DFT results

## orthorhombic NiZnCu2O5 (space group No. 65)
r²SCAN+U results
unit cell volume (Z = 2): 230.6 Å³

## rhombohedral GaH6P3O6 (space group No. 148)
r²SCAN results
unit cell volume (hexagonal axes, Z = 6): 1034 Å³

## Y2Ge (space group Cmcm)
PBEsol results
unit cell volume (Z = 4): 305.0 Å³

## rhombohedral CsGeI3 (space group No. 160)
r²SCAN results
unit cell volume (hexagonal axes, Z = 3): 668.4 Å³